Calculated properties

r2SCAN+rVV10 run on β-GeS2 finished: volume of the conventional unit cell (Z = 16) = 1240 Å³
HSE06 run on RbNaPo (space group P4/nmm) finished: volume of the conventional unit cell = 242.0 Å³, number of formula units Z = 2
r²SCAN run on AgPd3O4 (space group Pm-3n) finished: volume of the conventional unit cell = 189.1 Å³, number of formula units Z = 2
r²SCAN run on Li2HgSiSSe3 (space group Cm) finished: volume of the conventional unit cell (Z = 2) = 369.8 Å³
HSE06 run on Ru2Ge3 (space group R-3c) finished: volume of the conventional unit cell (hexagonal axes, 30 atoms) = 501.6 Å³
rVV10 run on TlIn3H4S4 (space group P1) finished: volume of the conventional unit cell = 274.4 Å³, number of formula units Z = 1
PBEsol run on Al3TiRh4 (space group P4/mmm) finished: volume of the conventional unit cell (8 atoms) = 107.9 Å³
MACE-MPA-0 (machine-learned potential) run on FeCo2Ni (space group P3m1) finished: volume of the conventional unit cell (Z = 1) = 45.09 Å³
r²SCAN run on BeHg2Te3 (space group Cmc2_1) finished: volume of the conventional unit cell (24 atoms) = 729.5 Å³
PET-MAD-S 1.6 (machine-learned potential) run on K6NbVSe8 (space group R3) finished: volume of the conventional unit cell (hexagonal axes) = 1530 Å³, number of formula units Z = 3
r²SCAN run on MgZnTe2 (space group Pmn21) finished: volume of the conventional unit cell = 247.8 Å³, number of formula units Z = 2
LDA run on Cs2PbMgBr6 (space group Pmm2) finished: volume of the conventional unit cell = 340.7 Å³, number of atoms in the cell = 10
PBEsol run on RbNbS3 (space group Amm2) finished: volume of the conventional unit cell = 235.5 Å³, number of formula units Z = 2
r²SCAN run on Hf2Pt2GaBi (space group I-42d) finished: volume of the conventional unit cell = 504.9 Å³, number of atoms in the cell = 24
PBEsol run on Pt2Mo-type VNi2 (space group Immm) finished: volume of the conventional unit cell (6 atoms) = 66.27 Å³
r²SCAN run on BaSrMgAs2 (space group Cmc2_1) finished: volume of the conventional unit cell = 611.7 Å³, number of atoms in the cell = 20
HSE06 run on BaAgPSe4 (space group I-4) finished: volume of the conventional unit cell = 472.6 Å³, number of formula units Z = 2
r2SCAN+D3(BJ) run on GaB5N5As (space group P1) finished: volume of the conventional unit cell = 147.4 Å³, number of formula units Z = 1
r²SCAN run on Mg2SnO4 (space group Pbam) finished: volume of the conventional unit cell (14 atoms) = 155.3 Å³
r²SCAN run on WGeSi (space group P-62m) finished: volume of the conventional unit cell = 137.0 Å³, number of formula units Z = 3, volume per atom = 15.22 Å³
r²SCAN run on LiAg2Sn (space group P4_2/mmc) finished: volume of the conventional unit cell (Z = 4) = 293.4 Å³
r²SCAN run on SmPdSn (space group Pnma) finished: volume of the conventional unit cell (12 atoms) = 274.4 Å³
PBEsol+D3(BJ) run on RbLi2Bi (space group R-3m) finished: volume of the conventional unit cell (hexagonal axes) = 339.7 Å³, number of formula units Z = 3, volume per atom = 28.31 Å³
PBEsol run on HfFe6Ge6 (space group P6/mmm) (remark: not the ground state) finished: volume of the conventional unit cell (13 atoms) = 168.3 Å³